Simulation summary

Within r²SCAN+rVV10, the potassium strontium thorium selenide K2SrThSe4 (P2/m) is found to have a ΔE_hull of 10 meV atom⁻¹, a cohesive energy (E_coh) of 4.59 eV/atom, a mass per unit volume of 4.69 g/cm3 and a DFT+SOC formation energy of -1.975 eV/atom.
the cesium sodium mercury hydride Cs3NaHg2H8 (P-3m1) was studied in r2SCAN, where its ΔE_hull equals 29 meV atom⁻¹, its cohesive energy (E_coh) equals 1.80 eV/atom, its mass per unit volume equals 4.65 g/cm3 and its DFT+SOC formation energy equals -0.194 eV/atom.
ZrSnTe3 (Pnma) was studied in r²SCAN+rVV10, where its ΔE_hull equals 22 meV atom⁻¹, its cohesive energy (E_coh) equals 4.12 eV/atom, its mass per unit volume equals 5.96 g/cm3 and its DFT+SOC formation energy equals -0.716 eV/atom.
Within r²SCAN+U, CuFeCrO4 (P4122) is found to have a ΔE_hull of 59 meV atom⁻¹ and a mass per unit volume of 5.38 g/cm3.
the silver rhenium bromide Ag3ReBr7 (Cm) was studied in r²SCAN+rVV10, where its ΔE_hull equals 55 meV atom⁻¹, its cohesive energy (E_coh) equals 2.91 eV/atom, its mass per unit volume equals 5.71 g/cm3 and its DFT+SOC formation energy equals -0.366 eV/atom.
the sodium gold oxide NaAuO2 (Cmcm) was studied in r2SCAN, where its ΔE_hull equals 51 meV atom⁻¹, its cohesive energy (E_coh) equals 3.40 eV/atom, its mass per unit volume equals 7.13 g/cm3 and its DFT+SOC formation energy equals -0.879 eV/atom.
Within r²SCAN+rVV10, the lanthanum bismuth chloride LaBiCl6 (C2/m) is found to have a ΔE_hull of 104 meV atom⁻¹, a cohesive energy (E_coh) of 3.78 eV/atom, a mass per unit volume of 3.76 g/cm3 and a DFT+SOC formation energy of -1.890 eV/atom.
K2YbMoO4(PO4) (Ibca) was studied in r2SCAN, where its ΔE_hull equals 0.0 meV atom⁻¹, its cohesive energy (E_coh) equals 5.40 eV/atom, its mass per unit volume equals 4.16 g/cm3 and its DFT+SOC formation energy equals -2.681 eV/atom.